First-principles data

PET-OMat-S (machine-learned potential) gives ScZrRh6 (P4/mmm) a cell volume of 122.1 Å³ and a number of formula units Z of 1.
PBEsol predicts that NpCuPO (P4/nmm) has a conventional cell volume of 111.1 Å³ and a number of atoms in the cell of 8.
PBEsol gives ScAl3Ir2CoNi (Cm) a unit-cell volume of 213.4 Å³, a number of atoms in the cell of 16 and a volume per atom of 13.33 Å³.
PET-OMat-S (machine-learned potential) gives Mn5FeCo4 (P4/mmm) a cell volume (Z = 1) of 114.4 Å³.
r²SCAN gives Cs3W2Si2N8 (P-4m2) a unit cell volume (Z = 1) of 280.2 Å³ and a volume per atom of 18.68 Å³.
r²SCAN gives HfZr3O8 (P-42m) a cell volume V of 134.6 Å³ and a number of formula units Z of 1.
PET-MAD-S 1.6 (machine-learned potential) predicts that Tl3In3Ga2C6 (Pm) has a cell volume V of 240.0 Å³ and a number of atoms in the cell of 14.
r2SCAN+rVV10 predicts that Fe2BiSbO8 (Immm) has a volume of the unit cell (Z = 2) of 275.2 Å³.